Computed values

We ran DFT-PBEsol on AuBaLaS₃ [Cmcm] and found that its lowest optical phonon frequency at Γ (imaginary shown as negative) is 33.51 cm-1, its mean electronic dielectric constant ε_∞ is 7.333 and its orientationally averaged refractive index in the long-wavelength limit is 2.708.